First-principles data

With DFT-HSE06, we obtain for a Si-on-O antisite in La2Si2O7 glass (site average) (remark: this method missed its lab check; a learned potential made the glass; only 2 of 6 sites gave a value) an unrelaxed charge transition level from E_VBM, +2 → +1 in the +2 geometry of 5.64 eV and a vertical (Franck–Condon) +2 → +1 transition level below the CBM of 0.10 eV. Calculations on Re incorporated on the Hf site in HfO2 glass (site average) with DFT-HSE06 (remark: this method missed its lab check; a learned potential made the glass) yield an unrelaxed charge transition level from E_VBM, +1 → +2 in the +1 geometry of 0.82 eV, a vertical (Franck–Condon) +1 → +2 transition level below the CBM of 4.80 eV, an unrelaxed charge transition level from E_VBM, +1 → 0 in the +1 geometry of 4.07 eV, a vertical (Franck–Condon) +1 → 0 transition level below the CBM of 1.55 eV, an unrelaxed charge transition level from E_VBM, 0 → +1 in the 0 geometry of 1.62 eV and a vertical (Franck–Condon) 0 → +1 transition level below the CBM of 3.99 eV. With DFT-HSE06, we obtain for Co incorporated on the Al site in Al2SiO5 glass (site average) (remark: this method missed its lab check; a learned potential made the glass; HSE06 spreads holes too much in silica; only 2 of 6 sites gave a value) an unrelaxed charge transition level from E_VBM, 0 → +1 in the 0 geometry of -0.53 eV and a vertical (Franck–Condon) 0 → +1 transition level below the CBM of 6.19 eV. With DFT-HSE06, we obtain for Fe incorporated on the Si site in Si4N2O5 glass (site average) (remark: this method missed its lab check in oxides; a learned potential made the glass; HSE06 spreads holes too much in silica; often inside a band) an unrelaxed charge transition level from E_VBM, -1 → -2 in the -1 geometry of 5.40 eV and a vertical (Franck–Condon) -1 → -2 transition level below the CBM of 0.05 eV. With DFT-HSE06, we obtain for Sc incorporated on the Ta site in Ta2O5 glass (site average) (remark: this method missed its lab check; a learned potential made the glass; only 1 of 6 sites gave a value) an unrelaxed charge transition level from E_VBM, -2 → -1 in the -2 geometry of 0.10 eV and a vertical (Franck–Condon) -2 → -1 transition level below the CBM of 4.75 eV. Calculations on Pb incorporated on the Ga site in InGaZnO4 glass (site average) with DFT-HSE06 (remark: this method missed its lab check; a learned potential made the glass; often inside a band) yield an unrelaxed charge transition level from E_VBM, 0 → -1 in the 0 geometry of 2.79 eV and a vertical (Franck–Condon) 0 → -1 transition level below the CBM of -0.10 eV. Calculations on Eu incorporated on the Si site in SiN1.333 glass (site average) with DFT-HSE06 (remark: this method missed its lab check in oxides; a learned potential made the glass; only 1 of 6 sites gave a value) yield an unrelaxed charge transition level from E_VBM, -1 → 0 in the -1 geometry of 0.57 eV and a vertical (Franck–Condon) -1 → 0 transition level below the CBM of 3.57 eV. With DFT-HSE06, we obtain for a H interstitial in Nb2O5 glass (site average) (remark: this method missed its lab check; a learned potential made the glass; only 3 of 6 sites gave a value) an unrelaxed charge transition level from E_VBM, 0 → +1 in the 0 geometry of 2.91 eV and a vertical (Franck–Condon) 0 → +1 transition level below the CBM of 1.43 eV. With DFT-HSE06, we obtain for C incorporated on the Al site in LaAlO3 glass (site average) (remark: this method missed its lab check; a learned potential made the glass; only 2 of 6 sites gave a value) an unrelaxed charge transition level from E_VBM, 0 → -1 in the 0 geometry of 5.75 eV and a vertical (Franck–Condon) 0 → -1 transition level below the CBM of -0.42 eV. With DFT-HSE06, we obtain for Zn incorporated on the Si site in Hf2Si2N2O5 glass (site average) (remark: this method missed its lab check in oxides; a learned potential made the glass) an unrelaxed charge transition level from E_VBM, -1 → -2 in the -1 geometry of 2.76 eV and a vertical (Franck–Condon) -1 → -2 transition level below the CBM of 1.58 eV.